| compound | symmetry | method | remark | result |
|---|---|---|---|---|
| RuBi4Br2 | I4/m | rev-vdW-DF2 | - | volume of the conventional unit cell 877.6 Å³; number of atoms in the cell 28 |
| Cr<sub>3</sub>Pb | No. 223 | GGA-PBEsol | doubtful | volume of the unit cell (8 atoms) 110.9 Å³; volume per atom 13.86 Å³ |
| BeZn3TeS3 | R3m | GGA-PBEsol | - | volume of the conventional unit cell (hexagonal axes, 24 atoms) 476.7 Å³; volume per atom 19.86 Å³ |
| TaFe<sub>4</sub>Ge<sub>2</sub> | No. 160 | GGA-PBE | - | unit cell volume (hexagonal axes) 277.2 Å³; number of atoms in the cell 21 |
| Cu3Se2 | R32 | HSE | - | conventional cell volume (hexagonal axes) 256.9 Å³; number of formula units Z 3 |
| Cu3AsSe4 | Pmn21 | GGA-PBEsol | - | volume of the unit cell (16 atoms) 335.8 Å³; volume per atom 20.98 Å³ |
| ZrTiCo<sub>2</sub>Cu<sub>2</sub>In<sub>2</sub> | No. 115 | r²SCAN | - | cell volume V 119.7 Å³; number of formula units Z 1; volume per atom 14.97 Å³ |
| Zr<sub>4</sub>BN<sub>3</sub> | No. 221 | GGA-PBEsol | - | unit cell volume 98.08 Å³; number of atoms in the cell 8; volume per atom 12.26 Å³ |
| B2 HoRh | - | GGA-PBE | - | volume of the conventional unit cell 39.62 Å³; number of atoms in the cell 2; volume per atom 19.81 Å³ |
| Cu3Au-type Pt<sub>3</sub>Pb | - | r²SCAN | - | volume of the unit cell 68.58 Å³; number of atoms in the cell 4; volume per atom 17.15 Å³ |
| Au<sub>6</sub>InSb | No. 187 | r²SCAN | doubtful: it relaxed to a cell whose proportions differ from the given one's by over 8% | cell volume V 154.0 Å³; number of formula units Z 1 |
| NiCu<sub>2</sub>In | No. 216 | GGA-PBE | - | cell volume (Z = 4) 222.7 Å³; volume per atom 13.92 Å³ |
| Hf<sub>4</sub>CO | No. 164 | r2SCAN+rVV10 | - | cell volume V (6 atoms) 94.26 Å³ |
| YBe<sub>2</sub>(BO<sub>3</sub>)<sub>2</sub>(OH) | No. 5 | r2SCAN+rVV10 | - | unit cell volume (26 atoms) 257.1 Å³ |
| Hg4Se3S | P-1 | r2SCAN+D3(BJ) | - | unit-cell volume 428.4 Å³; number of atoms in the cell 16 |
| 2H-silicon carbide | - | DFT-LDA | - | unit-cell volume 40.89 Å³; number of formula units Z 2; volume per atom 10.22 Å³ |
| calcium magnesium silicide | No. 216 | r²SCAN | - | unit-cell volume (12 atoms) 305.8 Å³ |
| gold monosulfide | No. 14 | TM | - | unit cell volume (Z = 4) 159.3 Å³; volume per atom 19.91 Å³ |
| Cd<sub>2</sub>SnSiAsSb<sub>3</sub> | No. 1 | PET-OMat-S (machine-learned potential) | - | unit cell volume 256.2 Å³; number of formula units Z 1 |
| Sr<sub>2</sub>GeAl<sub>7</sub> | No. 115 | mBEEF | - | conventional cell volume 222.5 Å³; number of atoms in the cell 10 |
| SrRh<sub>2</sub>P<sub>2</sub> | No. 139 | revPBE | - | conventional cell volume (Z = 2) 190.5 Å³ |
| Rb2LiIrF6 | Fm-3m | DFT-LDA | - | unit cell volume 519.1 Å³; number of atoms in the cell 40; volume per atom 12.98 Å³ |
| lead diselenide | No. 205 | r²SCAN | - | cell volume V (12 atoms) 377.6 Å³; volume per atom 31.47 Å³ |
| MnFe<sub>3</sub> | No. 221 | r²SCAN | - | unit cell volume 51.19 Å³; number of formula units Z 1; volume per atom 12.80 Å³ |